compound & space group & functional & spacing between the uppermost valence band and the next one of like spin [eV] \\
\hline
Sr2CoIrO6 & P-1 & r2SCAN+U & 0.05 \\
monoclinic Mn1 O8 Rb1 S2 & C2/m, No. 12 & r2SCAN+U & 0.37 \\